Calculated properties

According to r2SCAN+rVV10 shifted to the HSE06 gap, TlSbSe2 (P2_1/m) has a long-wavelength refractive index of 3.96, an optical permittivity ε_opt of 15.6, a RI at 589 nm of 5.05, an optical anisotropy Δn in the long-wavelength limit of 0.781, a birefringence Δn at 589 nm of 1.431 and a direct optical absorption onset E_onset at 1 μm⁻¹ of 1.06 eV.

At the r2SCAN+U shifted to the HSE06 gap level, MnTi3O8 (P6_3mc) shows a long-wavelength refractive index of 2.36, an optical permittivity ε_opt of 5.56, a RI at 589 nm of 2.48, an optical anisotropy Δn in the long-wavelength limit of 0.106, a birefringence Δn at 589 nm of 0.101 and a Vd of 15.

According to r2SCAN shifted to the HSE06 gap+SOC, Bi3B7O12 (P-1) has a long-wavelength refractive index of 2.69, an optical permittivity ε_opt of 7.22, a RI at 589 nm of 2.10, an optical anisotropy Δn in the long-wavelength limit of 1.320, a birefringence Δn at 589 nm of 1.211 and a direct optical absorption onset E_onset at 1 μm⁻¹ of 0.74 eV.

According to r2SCAN+U shifted to the HSE06 gap, MgNiGe2O6 (P2_1/c) has a long-wavelength refractive index of 1.80, an optical permittivity ε_opt of 3.25, a RI at 589 nm of 1.83, an optical anisotropy Δn in the long-wavelength limit of 0.025, a birefringence Δn at 589 nm of 0.027 and a Vd of 43.

According to r2SCAN shifted to the HSE06 gap+SOC, Na6CaI8 (Fm-3m) has a long-wavelength refractive index of 1.86, an optical permittivity ε_opt of 3.47, a RI at 589 nm of 1.92, a Vd of 24, a direct optical absorption onset E_onset at 1 μm⁻¹ of 4.58 eV and a calculated absorption onset relative to the band gap of 0.03 eV.

At the r2SCAN+rVV10 shifted to the HSE06 gap level, Rb2AgRhCl6 (Fm-3m) shows a long-wavelength refractive index of 2.12, an optical permittivity ε_opt of 4.49, a RI at 589 nm of 2.28, a direct optical absorption onset E_onset at 1 μm⁻¹ of 3.03 eV, a calculated absorption onset relative to the band gap of 0.75 eV and a direct optical absorption onset E_onset at 10 μm⁻¹ of 3.54 eV.

According to r2SCAN shifted to the HSE06 gap, Cu2BeSiS4 (I-42m) has a long-wavelength refractive index of 2.49, an optical permittivity ε_opt of 6.18, a RI at 589 nm of 2.61, an optical anisotropy Δn in the long-wavelength limit of 0.114, a birefringence Δn at 589 nm of 0.138 and a Vd of 15.

At the r2SCAN shifted to the HSE06 gap level, M'-HoTaO4 shows a long-wavelength refractive index of 2.04, an optical permittivity ε_opt of 4.16, a RI at 589 nm of 2.07, an optical anisotropy Δn in the long-wavelength limit of 0.110, a birefringence Δn at 589 nm of 0.119 and a Vd of 44.

At the r2SCAN+U shifted to the HSE06 gap level, CaLaMnRuO6 (Pc) shows a long-wavelength refractive index of 3.12, an optical permittivity ε_opt of 9.73, a RI at 589 nm of 1.80, an optical anisotropy Δn in the long-wavelength limit of 0.162, a birefringence Δn at 589 nm of 0.121 and a direct optical absorption onset E_onset at 1 μm⁻¹ of 0.85 eV.

According to r2SCAN shifted to the HSE06 gap+SOC, BiInSn2Te5 (Cmc2_1) has a long-wavelength refractive index of 4.46, an optical permittivity ε_opt of 19.9, a RI at 589 nm of 4.32, an optical anisotropy Δn in the long-wavelength limit of 0.672, a birefringence Δn at 589 nm of 0.346 and a direct optical absorption onset E_onset at 1 μm⁻¹ of 0.89 eV.

According to r2SCAN+rVV10 shifted to the HSE06 gap, C28H22Cl2CuN6O2S2 (P-1) has a long-wavelength refractive index of 1.87, an optical permittivity ε_opt of 3.49, a RI at 589 nm of 1.93, an optical anisotropy Δn in the long-wavelength limit of 0.533, a birefringence Δn at 589 nm of 0.604 and a Vd of 19.

According to r2SCAN shifted to the HSE06 gap, Cd2Ta2O7 (Fd-3m) has a long-wavelength refractive index of 2.16, an optical permittivity ε_opt of 4.67, a RI at 589 nm of 2.23, a Vd of 25, a direct optical absorption onset E_onset at 1 μm⁻¹ of 4.16 eV and a calculated absorption onset relative to the band gap of 0.52 eV.

According to r2SCAN shifted to the HSE06 gap+SOC, Cs2Sc2ZrTe6 (C2/m) has a long-wavelength refractive index of 2.85, an optical permittivity ε_opt of 8.12, a RI at 589 nm of 3.23, an optical anisotropy Δn in the long-wavelength limit of 0.475, a birefringence Δn at 589 nm of 0.444 and a direct optical absorption onset E_onset at 1 μm⁻¹ of 1.25 eV.

According to r2SCAN+rVV10 shifted to the HSE06 gap, KCuCdS2 (P2/c) has a long-wavelength refractive index of 2.16, an optical permittivity ε_opt of 4.66, a RI at 589 nm of 2.26, an optical anisotropy Δn in the long-wavelength limit of 0.050, a birefringence Δn at 589 nm of 0.069 and a Vd of 16.

At the r2SCAN+rVV10 shifted to the HSE06 gap level, C8H9NS (P2_1/c) shows a long-wavelength refractive index of 1.83, an optical permittivity ε_opt of 3.35, a RI at 589 nm of 1.89, an optical anisotropy Δn in the long-wavelength limit of 0.138, a birefringence Δn at 589 nm of 0.154 and a Vd of 21.

At the r2SCAN shifted to the HSE06 gap level, dolomite-type BaSn(BO3)2 shows a long-wavelength refractive index of 1.71, an optical permittivity ε_opt of 2.93, a RI at 589 nm of 1.73, an optical anisotropy Δn in the long-wavelength limit of 0.058, a birefringence Δn at 589 nm of 0.062 and a Vd of 60.